{"formula": "tetragonal Mg3TiPd4", "sg": "P4/mmm, No. 123", "xc": "r2SCAN", "volume [Å³ per atom]": 15.9}